Calculated properties

| Crystal | Symmetry | Method | Result |
|---|---|---|---|
| HgZnTe₂ (mercury zinc telluride) | P3m1 | MACE-MPA-0 (machine-learned potential) | conventional cell volume 133.0 Å³; number of formula units Z 1 |
| ZrNiSi₃ (zirconium nickel silicide) | Cmmm | PET-OMat-S (machine-learned potential) | conventional cell volume 302.0 Å³; number of atoms in the cell 20 |